Crystal & Symmetry & Functional & Result \\
\hline
CaRu2S5O & Cm & CHGNet 0.3.0 (machine-learned potential) & unit cell volume 307.3 Å³; number of formula units Z 2 \\
N1 Sc2 & P6_3mc, no. 186 & PBEsol & unit cell volume 93.91 Å³; number of atoms in the cell 6 \\